DFT results

We ran r2SCAN meta-GGA on Ta3CoB4 in Pmmm and found that its total spin moment is 0.00 μB per formula unit.